[DFT (r2SCAN)] Sr2NiGe3 (P6/mmm): unit-cell volume (12 atoms) = 282.5 Å³
[DFT (r2SCAN)] In3P2As (Cm, No. 8): unit-cell volume = 639.4 Å³, number of formula units Z = 4
[DFT (r2SCAN)] LiAgSr2O4 (P4/mmm, No. 123): unit-cell volume (Z = 1) = 110.7 Å³
[DFT (r2SCAN)] Hf3GeC2 (P6_3/mmc, No. 194): unit-cell volume (12 atoms) = 176.9 Å³
[r2SCAN+rVV10] LiPbInCl6 (P-31c, No. 163): unit-cell volume = 456.1 Å³, number of formula units Z = 2
[vdW-DF-cx] Rh3Sb (I4/mmm, No. 139): unit-cell volume (8 atoms) = 120.2 Å³, volume per atom = 15.02 Å³
[MACE-MPA-0 (machine-learned potential)] Na4O12I3Br (R3, No. 146): unit-cell volume (hexagonal axes, 60 atoms) = 990.2 Å³
[PET-MAD-S 1.6 (machine-learned potential)] Ba8Mg (I4/mmm, No. 139): unit-cell volume = 1038 Å³, number of formula units Z = 2, volume per atom = 57.69 Å³
[r2SCAN+rVV10] CsPbF3 (R3c, No. 161): unit-cell volume (hexagonal axes) = 643.5 Å³, number of formula units Z = 6, volume per atom = 21.45 Å³
[r2SCAN+rVV10] ScCr2As2 (P4/nmm, No. 129): unit-cell volume = 171.1 Å³, number of formula units Z = 2, volume per atom = 17.11 Å³
[DFT-PBEsol] CaCuZn (Imma): unit-cell volume (Z = 4) = 214.2 Å³
[PET-OMat-S (machine-learned potential)] NiCrO3 (R3, No. 146) (remark: doubtful): unit-cell volume (hexagonal axes) = 298.2 Å³, number of formula units Z = 6